First-principles data

tetragonal Mo₅Si₃(110) on top of cubic InP(110) by r²SCAN+rVV10 (remark: this method failed a lab check: work of separation) → work of separation 2.49 J/m²
Ca₂Y₃Mg₂ intermetallic in Cmmm by r²SCAN → magnetisation 0.017 T, spin polarisation at Fermi level 10 %
amorphous Sc0.8Al0.2O1.5 on 4H-SiC by r²SCAN with hybrid band edges (remark: a learned potential made the glass; this method failed a lab check: barrier for electrons) → electron barrier 0.777 eV
lanthanum indate (LaInO₃) in P6₃/mmc, electron carriers by HSE06 + SOC → highest power factor over relaxation time (300 K) 2.6 ×10¹⁰ W/(m K² s), highest power factor over relaxation time (600 K) 7.4 ×10¹⁰ W/(m K² s), highest power factor over relaxation time (900 K) 13 ×10¹⁰ W/(m K² s)
NaLi3(NH2)4 in I-4 by HSE06 → theoretical band gap 4.24 eV
Mg₂P₂Se₆ in R3̄ by G₀W₀@r²SCAN (with r²SCAN's spin-orbit coupling added) → theoretical least direct gap by G0W0 with spin-orbit coupling 3.60 eV, theoretical excess of the least direct gap over the band gap by G0W0 with spin-orbit coupling 0.00 eV
Na₂BeB₂O₅ in C2/c, O self-interstitial by HSE06 → transition level above valence band (+1/0) 0.33 eV, transition level below conduction band (+1/0) 6.43 eV, transition level above valence band (0/-1) 3.22 eV, transition level below conduction band (0/-1) 3.54 eV, transition level above valence band (-1/-2) 3.24 eV, transition level below conduction band (-1/-2) 3.52 eV
AgMg2NpO6 in R3 by HSE06 → theoretical least direct gap 2.07 eV, theoretical band gap with spin-orbit coupling 1.70 eV, theoretical least direct gap with spin-orbit coupling 1.77 eV
ordered LaGa₀.₈Al₀.₂ in P4/mmm by r²SCAN → colour CIELAB (L*) 83, colour CIELAB (a*) -4, colour CIELAB (b*) -1, colour CIELAB (C*) 4
Ba4Sr3MgSi4 in Pm by r²SCAN → transverse speed of sound in a polycrystal 2.062 km/s, elastic Debye temperature 210.6 K
V₆Mo intermetallic in R3̄ by r²SCAN → mean interband ε2 from 800 to 2500 nm 27
HfO2 in Pmn21 by r²SCAN → electron density of states mass 3.9 m_e, effective density of conduction states at 300 K 1.9e+20 per cm³, distance to the next conduction band 1.27 eV, hole mass 3.0 m_e, hole density of states mass 4.7 m_e, effective density of valence states at 300 K 2.5e+20 per cm³